Computed values

Calculations on Pd5Bi4 (#87) with DFT-r2SCAN yield a ρλ along the worst axis of 21.1 ×10⁻¹⁶ Ω m². With G0W0+BSE, we obtain for C3H12BN (R3m) (at 3 GPa) a lowest direct exciton binding energy of 1.700 eV, an optical gap (lowest bright exciton) of 8.006 eV and an index of refraction n at a wavelength of 589 nm accounting for electron-hole attraction of 1.639. With r²SCAN+rVV10 and r²SCAN, we obtain for AgMg2AlSe4 (#121) a most intense Raman peak of 156 1/cm, a percent area of the most intense Raman band of 32, a scattering efficiency of the strongest Raman line of 190 ×10⁻⁹ per cm per sr, a total Raman efficiency S_tot of 580 ×10⁻⁹ per cm per sr and an average electronic dielectric constant of 5.06. Calculations on Cu2CdPbS2Te2 (#42) (at p = 2 GPa) with MACE-MPA-0 (machine-learned potential) (remark: without LO-TO splitting) yield a maximum zone-center phonon frequency (no LO-TO splitting) of 271 1/cm. With DFT-r2SCAN, we obtain for Ta7Ru (#139) a unit-cell edge length a of 4.606 Å, a unit cell dimension c of 13.07 Å, a mass per unit volume of 16.38 g cm⁻³ and a ⟨dNN⟩ of 2.804 Å. Calculations on FeCo3 (#225) with DFT-r2SCAN yield a m(Fe) of 2.94 Bohr magnetons. With r²SCAN+rVV10, we obtain for Rb2Hg2CrBr4 (#139) a magnetic moment per atom of 0.00 μB/atom. With DFT-r2SCAN, we obtain for a (210)-oriented Co3Zn surface (#225) a work function of 4.44 eV. Calculations on TiO2–Ta2O5–Bi2O3 glass (71.8 mol% TiO2, 16 mol% Ta2O5, 12.2 mol% Bi2O3) with r²SCAN+rVV10 (remark: a learned potential made the glass) yield a dens. of 6.06 g cm⁻³. With DFT-r2SCAN, we obtain for Si migration by the vacancy mechanism in Au (Fm-3m) (fcc, on Au's site, paired with a vacancy of Au) a 3D migration barrier of 0.08 eV, a highest solute-jump saddle-point energy Esp of 0.05 eV, an activation energy for diffusion of 0.24 eV, an E_form(vacancy) of 0.46 eV and a solute-vacancy binding energy (positive = attractive) of 0.31 eV. Calculations on Rb7Cu3O8 (#1) with DFT-r2SCAN yield a distance to the convex hull of 8 meV per atom, an energy of cohesion of 3.36 eV atom⁻¹ and a mass per unit volume of 4.34 g cm⁻³. With r²SCAN + spin-orbit coupling, we obtain for Sc2Ru3Zn (R-3m) a net spin magnetization of 0.19 T. With DFT-r2SCAN, we obtain for TiGaF6 (#148) a ΔEf of -3.25 eV atom⁻¹. With DFT-HSE06, we obtain for PdSi64 (#215) a calculated band gap Eg of 1.12 eV. With DFT-HSE06, we obtain for Mg2NbRh4In (P4/mmm) a calculated band gap Eg of 0.00 eV. With r²SCAN+SOC, we obtain for Bi2Sn3As6 (R3m) an electronic DOS in a window of about ±0.4 eV centered on the Fermi energy of 0.262 states/eV per atom. With PBEsol on HSE06 bands, we obtain for n-type carriers in 2H β-gallium(II) selenide (remark: Along at least one direction, the mobility isn't converged; The power factor isn't converged with the carriers' mesh of wavevectors) an a-axis drift mobility (300 K) of 360 cm²/(V s) and a drift mobility along the c axis at 300 K of 280 cm²/(V s). Calculations on Cs2CuHgCl6 (#139) with r²SCAN+rVV10 yield a separation of the two highest valence bands in the VBM spin channel of 0.58 eV. With r²SCAN+U+rVV10, we obtain for TlTiVCl6 (#15) a normalized first moment of the occupied V 3d projected density of states about the VBM of -0.90 eV, a Cl 3p orbital occupancy per atom of 5.5 and a normalized first moment of the occupied Cl 3p projected density of states about the VBM of -3.73 eV. Calculations on C15H10KNO5 (#4) with r²SCAN+rVV10 yield an exfoliation energy of the unrelaxed monolayer of 45.9 meV Å⁻², an interlayer spacing in the crystal of 10.93 Å and a minimum interlayer atom–atom distance of 2.14 Å. With r²SCAN+U, we obtain for Lu16Cu15MnO48 (#1) a ΔEf of -2.30 eV atom⁻¹. With DFT-r2SCAN, we obtain for Pt6CuGa (#225) a Pt 5d orbital occupancy per atom of 8.9, a band center ε_5d − EF of occupied Pt states of -3.43 eV, a Cu 3d orbital occupancy per atom of 9.7, a band center ε_3d − EF of occupied Cu states of -2.06 eV, a Ga 4s orbital occupancy per atom of 1.3 and a band center ε_4s − EF of occupied Ga states of -6.90 eV. With DFT-r2SCAN, we obtain for Y12Ni5Al (#71) an interband imaginary permittivity ε″ at 0.5 eV of 59, an interband imaginary permittivity ε″ at 0.75 eV of 46, an interband imaginary permittivity ε″ at 1 eV of 40, an interband imaginary permittivity ε″ at 1.25 eV of 31, an interband imaginary permittivity ε″ at 1.5 eV of 25 and an interband imaginary permittivity ε″ at 2 eV of 17. Calculations on the point defect K(Ba) in BaAg2SnSeS3 (#1) (growth conditions most conducive to defect formation) with r²SCAN+rVV10 with HSE06 band edges yield a defect formation energy with EF halfway between the VBM and CBM of -0.54 eV.